When NaZnGe (P6_3/mmc, hexagonal) is calculated with DFT (PBE), the volume per atom is 20.1 Å^3/atom.

When trirutile LiFe2F6 (P4_2/mnm, tetragonal) is calculated with r2SCAN meta-GGA, the volumetric mass density is 3.92 g/cm3, the E_hull (compound itself excluded from the hull) is -23 meV/atom and the E_coh per atom is 4.51 eV per atom.

We ran r2SCAN meta-GGA on BaTaNbO6 (P-1) (remark: without LO-TO splitting) and found that its maximum zone-center phonon frequency (no LO-TO splitting) is 834 cm⁻¹.

We ran r2SCAN meta-GGA on CsCl-type ScIr and found that its net transport spin polarization along the majority-spin direction is 0.0 %.

When Tl4(IO3)I3 (Cm, monoclinic) is calculated with r2SCAN meta-GGA, the high-frequency dielectric constant is 5.48.

When a sheet of 1T-tin diselenide (number of layers: 4) is calculated with CHGNet 0.3.0+D3(BJ) (machine-learned potential), the cleavage energy is 0.41 J/m^2.

We ran rev-vdW-DF2 on a sheet of PAsO4 (Pnma) (2 layers) and found that its cleavage energy is 0.93 J/m^2.

We ran G0W0@r2SCAN, before the exciton on LaY4N5 (R-3m, rhombohedral) and found that its calculated fundamental gap from G0W0 without electron–hole interaction is 0.82 eV.

We ran r2SCAN meta-GGA on VCrSi4 (F222) and found that its enthalpy of formation is -0.32 eV per atom.

When NaRuO3 (Pnna, orthorhombic) (double counting: following, kelvin: 600) is calculated with PBEsol+DMFT at 600 K, paramagnetic, the paramagnetic DMFT band gap is 0.0 eV, the m*/m_DFT from DMFT is 1.5, the γ_DMFT per f.u. is 5.4 mJ/(mol K²), the maximum single-axis long-lived local moment of the paramagnetic phase from DMFT is 0.5 Bohr magnetons and the maximum instantaneous local moment along a single axis (DMFT) is 1.78 Bohr magnetons.

When CrSeCl (I4_1md, tetragonal) is calculated with DFT (PBE), the volume per atom is 22.3 Å^3/atom.

We ran r2SCAN meta-GGA on Ce4Ni15Al5 (P2/m, monoclinic) and found that its enthalpy of formation is -0.47 eV per atom.

We ran phonons at Γ and the response to a field (r2SCAN) on ZnBe4S5 (Cmc2_1, orthorhombic) (temperature: 300, bands: hse06, carriers: holes, doping: 19) and found that its ε_s (AMSET input) is 7.5 and its effective polar phonon frequency in energy units is 61 meV.

When NaAsP2Se6 (R3) is calculated with r2SCAN meta-GGA, the volume per atom is 26.6 Å^3/atom.

When beryllium chloride (BeCl2) (P-3m1, trigonal) is calculated with HSE06 hybrid DFT, the calculated band gap is 7.12 eV.

When GeSi3 (P3m1) is calculated with PET-OMAD-S (machine-learned potential), the elastic stiffness coefficient c44 is 40.25 GPa, the isotropic Poisson ratio (VRH) is 0.256, the estimated Vickers hardness (empirical correlation) is 7.219 GPa, the polycrystalline longitudinal sound velocity is 6.791 km/s, the S-wave velocity of the polycrystalline material is 3.888 km/s and the Debye temperature derived from elastic moduli is 469.2 K.